MgCdHg2Te4 in I-42m / DFT (PBEsol) / unit cell volume 547.0 Å³ / number of formula units Z 2
CoFe₂O₄ in Imma / DFT (PBE) / unit cell volume (28 atoms) 290.6 Å³ / volume per atom 10.38 Å³
Sn in Fm-3m / GFN1-xTB (tight binding) / volume of the conventional unit cell (4 atoms) 80.43 Å³ / volume per atom 20.11 Å³
Zn₂Mg₂SeTe₃ in R3m / HSE06 hybrid DFT / unit cell volume (hexagonal axes) 708.9 Å³ / number of formula units Z 3
MnNi₆Ga in P4/mmm / r2SCAN meta-GGA / unit cell volume (8 atoms) 89.13 Å³
HfZrO₄ in Pmmn / revPBE / cell volume V (12 atoms) 140.2 Å³ / volume per atom 11.69 Å³
C₁₃H₁₆N₄OS in P1̄ / r2SCAN+rVV10 / unit cell volume 646.8 Å³ / number of atoms in the cell 70
Ti₂Pd in Fmmm / TM / cell volume (12 atoms) 189.9 Å³
TiNbMoSi in P4mm / DFT (PBEsol) / unit-cell volume (Z = 1) 61.29 Å³
Co₂FeSi in Fm3̄m / DFT-LDA / cell volume (16 atoms) 166.1 Å³
As₃Al₂N₃P₂ in Cm / PET-OMat-S (machine-learned potential) / unit-cell volume (20 atoms) 348.7 Å³ / volume per atom 17.44 Å³
Ti₂TaNbCo₈ in R3m / PET-OMat-S (machine-learned potential) / cell volume (hexagonal axes) 447.7 Å³ / number of atoms in the cell 36
Mo₅Ru in P4/mmm / r2SCAN+SOC / conventional cell volume 92.23 Å³ / number of formula units Z 1 / volume per atom 15.37 Å³
SrMgAgSn₂ in I4̄m2 / AM05 / volume of the unit cell 259.7 Å³ / number of atoms in the cell 10
In₂Ga₂AlP₅ in I4̄m2 / SCAN+rVV10 / volume of the conventional unit cell 442.5 Å³ / number of formula units Z 2 / volume per atom 22.13 Å³
gamma′-Ni3Al in Pm-3m / PET-OMat-S (machine-learned potential) / conventional cell volume 44.92 Å³ / number of formula units Z 1
LaScTaNbO₈ in I4̄ / rSCAN / cell volume (24 atoms) 298.1 Å³
KCr₅Se₈ in C2/m / r2SCAN meta-GGA / unit cell volume 611.8 Å³ / number of formula units Z 2
Cs2LiAlCl6 in Fm-3m / HSE06 hybrid DFT / volume of the conventional unit cell 1047 Å³ / number of formula units Z 4
Cd₂HgZnTe₄ in Pmm2 / r2SCAN+rVV10 / volume of the conventional unit cell 263.1 Å³ / number of atoms in the cell 8
Pd₃Se₄ in R3̄m / vdW-DF-cx / unit cell volume (hexagonal axes, 21 atoms) 400.7 Å³ / volume per atom 19.08 Å³
BaPbTeSe in P4mm / r2SCAN+rVV10 / cell volume (Z = 1) 146.6 Å³ / volume per atom 36.64 Å³
Li₆CoCl₈ in Fm3̄m / SevenNet-0 (machine-learned potential) / volume of the unit cell 1095 Å³ / number of atoms in the cell 60
LaYV2O8 in I-4m2 / DFT-LDA / unit-cell volume (Z = 2) 324.9 Å³
CGe₂Si₅ in Pmm2 / DFT-LDA / cell volume V (Z = 1) 140.6 Å³
shandite Ni₃Pb₂S₂ / r2SCAN meta-GGA / cell volume V (hexagonal axes) 375.3 Å³ / number of formula units Z 3 / volume per atom 17.87 Å³
V₁₂B₁₆H in Cmm2 / r2SCAN meta-GGA / unit cell volume (Z = 2) 476.8 Å³
CsRb2PF6 in R3 / HSE06 hybrid DFT / cell volume (hexagonal axes, Z = 3) 665.8 Å³
Ca₂Ti₂SnO₈ in C2/m / LC-ωPBE / volume of the conventional unit cell (Z = 2) 332.1 Å³ / volume per atom 12.77 Å³
CrMoN₂ in P4/mmm / SevenNet-l3i5 (machine-learned potential) / unit cell volume 38.14 Å³ / number of atoms in the cell 4
tephroite (Mn₂SiO₄) / PBEsol, at 300 K with vibrations, on the crystal relaxed again in that / unit-cell volume (Z = 4) 320.0 Å³
Pb₂Se₃ in R3̄c / GFN1-xTB (tight binding) / volume of the unit cell (hexagonal axes) 824.3 Å³ / number of formula units Z 6